DFT results

Q: What does DFT (PBEsol) give for Ge2ZrNbO6 (Pmm2)?
A: The unit cell volume (Z = 1) is 134.3 Å³.